PrPt in Pnma by r²SCAN+D3 => enthalpy of formation -1.19 eV per atom [measured: PrPt (Cmcm): formation enthalpy -206.9 kJ/mol (298 K, high temperature calorimetry)]
La3CSe2 in Fddd by r²SCAN+rVV10 => enthalpy of formation -1.62 eV per atom
La8Ge5S in I-4 by r2SCAN => enthalpy of formation -1.12 eV per atom
Heusler Ni2NbGa in Fm-3m by vdW-DF2 => enthalpy of formation -0.23 eV per atom
Zr5Zn in P4/mmm by RPA@r²SCAN => enthalpy of formation -0.07 eV per atom
LaPdGa3 in I4mm by r2SCAN => enthalpy of formation -0.80 eV per atom
HfNbSn in I4/mmm by r2SCAN => enthalpy of formation -0.35 eV per atom
BeZnSi2As4 in I-42m by HSE06 => enthalpy of formation -0.25 eV per atom